Calculated properties

C13H17BrN2O [P21]
functional: r²SCAN+rVV10 shifted to the HSE06 gap
refractive index at 589 nm (perpendicular to the ab plane): 1.64
refractive index at 589 nm (along a): 1.75
refractive index at 589 nm (along b): 1.82

PbAl2Sb2O7 [R32]
functional: r²SCAN shifted to the HSE06 gap+SOC
refractive index at 589 nm (across c): 2.05
refractive index at 589 nm (along c): 1.97

K2TeF6 [P31c]
functional: r²SCAN shifted to the HSE06 gap
refractive index at 589 nm (across c): 1.59
refractive index at 589 nm (along c): 1.51

Tl2ReBr4Cl2 [C2/m]
functional: r²SCAN+rVV10 shifted to the HSE06 gap
refractive index at 589 nm (at 52° from a): 2.30
refractive index at 589 nm (along b): 2.32
refractive index at 589 nm (at 15° from c): 2.34

SrMg2BiSb [P3m1]
functional: r²SCAN+rVV10 shifted to the HSE06 gap
refractive index at 589 nm (across c): 3.87
refractive index at 589 nm (along c): 3.93

Ba2MnSe3 [Pnma]
functional: r²SCAN+rVV10 shifted to the HSE06 gap
refractive index at 589 nm (along a): 2.46
refractive index at 589 nm (along b): 2.50
refractive index at 589 nm (along c): 2.47

CaTi2O2(PO4)2 [Fdd2]
functional: r²SCAN shifted to the HSE06 gap
refractive index at 589 nm (along a): 2.07
refractive index at 589 nm (along b): 1.84
refractive index at 589 nm (along c): 1.95

MnC6O2N6H8 [C2/m]
functional: r²SCAN+rVV10 shifted to the HSE06 gap
refractive index at 589 nm (at 5° from a): 1.46
refractive index at 589 nm (nearly perpendicular to the ab plane): 1.57
refractive index at 589 nm (along b): 1.87

C6H16Br4Cu2N2 [P21/c]
functional: r²SCAN+rVV10 shifted to the HSE06 gap
refractive index at 589 nm (nearly perpendicular to the bc plane): 1.79
refractive index at 589 nm (at 9° from c): 1.83
refractive index at 589 nm (along b): 1.84

AcNbON2 [P4mm]
functional: r²SCAN shifted to the HSE06 gap
refractive index at 589 nm (across c): 3.32
refractive index at 589 nm (along c): 2.67

C10H10N2S6Zn [C2/c]
functional: r²SCAN+rVV10 shifted to the HSE06 gap
refractive index at 589 nm (at 15° from c): 1.84
refractive index at 589 nm (along b): 2.04
refractive index at 589 nm (at 38° from a): 2.12

NaLi2AcAs2 [P-3m1]
functional: r²SCAN shifted to the HSE06 gap
refractive index at 589 nm (across c): 3.85
refractive index at 589 nm (along c): 3.63

zircon-type SmVO4
functional: r²SCAN shifted to the HSE06 gap
refractive index at 589 nm (across c): 2.00
refractive index at 589 nm (along c): 2.18

C8H10N2 [P21/c]
functional: r²SCAN+rVV10 shifted to the HSE06 gap
refractive index at 589 nm (at 17° from c): 1.57
refractive index at 589 nm (along b): 1.58
refractive index at 589 nm (at 43° from a): 1.82

C24H28LiN8PrS4 [I-4]
functional: r²SCAN+rVV10 shifted to the HSE06 gap
refractive index at 589 nm (across c): 1.83
refractive index at 589 nm (along c): 1.97

Pb3Y2Sn3S12 [Pmc21]
functional: r²SCAN shifted to the HSE06 gap
refractive index at 589 nm (along a): 3.17
refractive index at 589 nm (along b): 3.31
refractive index at 589 nm (along c): 3.34